Calculated properties

C2SSeTi4 in No. 187 / hybrid DFT (HSE06) / cell volume: 101.4 Å³ / number of atoms in the cell: 8 / volume per atom: 12.67 Å³
Ba3Bi4Sn3 in No. 11 / DFT (r2SCAN) / cell volume (Z = 2): 773.8 Å³
TiV5Sb2 in P-4m2 / MACE-MPA-0 (machine-learned potential) / cell volume (8 atoms): 124.4 Å³
Ag3Ba2Ga4Pd in No. 115 / DFT-PBEsol / cell volume (Z = 1): 220.9 Å³
Heusler Ru2SiV / DFT-PBE / cell volume (16 atoms): 208.8 Å³
gamma-trisilicon tetranitride / DFT-PBE / cell volume: 472.3 Å³ / number of formula units Z: 8
As4Se3 (tetraarsenic triselenide) in No. 166 / BEEF-vdW / cell volume (hexagonal axes): 518.0 Å³ / number of formula units Z: 3 / volume per atom: 24.67 Å³
N2NbTa in No. 25 / r2SCAN+SOC / cell volume: 86.54 Å³ / number of formula units Z: 2 / volume per atom: 10.82 Å³
GeO8Si2Sn in No. 71 / DFT-PBEsol / cell volume: 223.0 Å³ / number of formula units Z: 2
GeLiSbSe3 in No. 156 / r2SCAN+rVV10 / cell volume: 136.7 Å³ / number of formula units Z: 1
Y2Ru2Zn in Immm / r2SCAN+rVV10 / cell volume (Z = 2): 196.4 Å³
AsBiS3 in No. 62 / HSE06+D3 / cell volume (Z = 4): 442.2 Å³ / volume per atom: 22.11 Å³
Al3CoY3Zn2 in No. 189 / DFT-PBEsol / cell volume (Z = 1): 170.5 Å³ / volume per atom: 18.95 Å³
GaGeNi6 in No. 123 / DFT (r2SCAN) / cell volume (8 atoms): 88.40 Å³
ScZn2Ga in P4/mmm / DFT (r2SCAN) / cell volume (Z = 1): 65.73 Å³
AlGaO4Zn in No. 74 / vdW-DF-cx / cell volume (Z = 4): 284.4 Å³
Co3Pd in No. 139 / MEAM (force field) / cell volume (Z = 2): 98.11 Å³
MnNiTe2 in No. 166 / MACE-MPA-0 (machine-learned potential) / cell volume (hexagonal axes, Z = 3): 254.2 Å³
Rh2Sb2Sr in No. 154 / optB88-vdW / cell volume: 382.7 Å³ / number of formula units Z: 3 / volume per atom: 25.51 Å³
C3N3Nb5W in No. 156 / DFT-PBEsol / cell volume (12 atoms): 129.6 Å³
LiMnPO5 in P-1 / DFT (r2SCAN) / cell volume (Z = 2): 158.4 Å³
In4C2Ge in R3m / DFT (LDA) / cell volume (hexagonal axes): 412.6 Å³ / number of formula units Z: 3
FFeLi8O5 in No. 173 / PBE+U / cell volume: 295.2 Å³ / number of atoms in the cell: 30 / volume per atom: 9.840 Å³
InSSi in No. 166 / hybrid DFT (HSE06) / cell volume (hexagonal axes): 468.9 Å³ / number of formula units Z: 6 / volume per atom: 26.05 Å³